Calculations on V2WAl [P4/mmm] with r²SCAN yield a magnetic moment per formula unit of 0.00 μB. With BEEF-vdW, we obtain for IrMn [P4/mmm] a total magnetic moment per formula unit of 0.00 μB. With r²SCAN+rVV10, we obtain for SrHPO4 [P1] a total spin moment of 0.00 μB/formula unit. With r²SCAN, we obtain for Li2ZnO2 [P-4m2] a magnetic moment per formula unit of 0.00 μB. Calculations on LaBiI2Cl [P-3m1] with r²SCAN yield a total magnetic moment of 0.00 μB/formula unit. Calculations on Na₂SnTeO₆ [R3] with r²SCAN+rVV10 yield a total magnetic moment per formula unit of 0.00 μB. Calculations on MgTi₄Ni₄ZnGe₅ [R3m] with HSE06 yield a magnetic moment of 0.00 μB/formula unit. Calculations on LiRuBr6 [R-3] with MS2 (remark: not the ground state) yield a magnetic moment per formula unit of 2.95 μB. Calculations on YbHgO₂ [P2/c] with HSEsol (remark: the magnetic order is undecided) yield a net moment per formula unit of 0.00 μB. With r²SCAN, we obtain for GdYO2Se [P3m1] a total magnetic moment of 0.00 μB per formula unit. Calculations on Co6OF11 [Amm2] with PBE+U yield a net magnetic moment of 1.01 μB per formula unit. With PBEsol+SOC, we obtain for Ba2SrRuO6 [R-3] (remark: another spin order may be lower) a magnetic moment of 1.96 μB/formula unit. Calculations on Fe₂Ga₂Ge₃ [P4/nmm] with r²SCAN yield a total magnetic moment of 0.00 μB/formula unit. Calculations on Ti₂Ta₅ [I4/mmm] with r²SCAN yield a total magnetic moment of 0.00 μB per formula unit. With r²SCAN+U, we obtain for Mn3(AsO4)2 [P4332] (remark: the magnetic order is undecided) a total spin moment per formula unit of 0.00 μB. With r²SCAN, we obtain for Heusler Ni₂HfAl [Fm-3m] a total magnetic moment of 0.00 μB per formula unit. With r²SCAN+rVV10, we obtain for Cs₄Na₂Y₂(O₂)F₁₀ [Immm] a total spin moment of 0.00 μB/formula unit. With r²SCAN+rVV10, we obtain for NaAgCl₂ [P6₃mc] a magnetic moment of 0.00 μB per formula unit. With r²SCAN, we obtain for Sc3Co2Sn [P4/mmm] (remark: doubtful: it relaxed to a cell whose proportions differ from the given one's by over 8%; another spin order may be lower) a magnetic moment of 1.63 μB/formula unit. With LAK, we obtain for Fe2Co3Pd3 [P4mm] (remark: another spin order may be lower) a magnetic moment of 12.83 μB/formula unit. Calculations on B19 NbPt with r²SCAN yield a magnetic moment of 0.00 μB per formula unit. With rev-vdW-DF2, we obtain for KTl₂SbO₆ [C2/m] a net magnetisation per formula unit of 0.00 Bohr magnetons. Calculations on Rb₂Os₂Mo₆O₂₇ [P-3] with r²SCAN+U yield a total magnetic moment of 0.00 μB per formula unit. Calculations on La2CAs [I-42d] with r²SCAN yield a magnetic moment of 0.00 μB/formula unit.